Computed values

According to r2SCAN+rVV10, BeSnSb2 (I-42d, No. 122) has a Be-projected ⟨ω_ph⟩ of 442 cm-1, a Sn-projected ⟨ω_ph⟩ of 131 cm-1 and a Sb-projected ⟨ω_ph⟩ of 122 cm-1. According to r2SCAN+rVV10, Hg3Se2Cl2 (I213) has a Hg-projected ⟨ω_ph⟩ of 69 cm-1, a Se-projected ⟨ω_ph⟩ of 158 cm-1 and a Cl-projected ⟨ω_ph⟩ of 122 cm-1. At the r2SCAN+rVV10 level, Cs3Er2I9 (P63/mmc) shows a Cs-projected ⟨ω_ph⟩ of 37 cm-1, an Er-projected ⟨ω_ph⟩ of 101 cm-1 and an I-projected ⟨ω_ph⟩ of 70 cm-1. According to r2SCAN+rVV10, Sr5CaSe6 (C2/m, No. 12) has a Sr-projected ⟨ω_ph⟩ of 119 cm-1, a Ca-projected ⟨ω_ph⟩ of 160 cm-1 and a Se-projected ⟨ω_ph⟩ of 124 cm-1.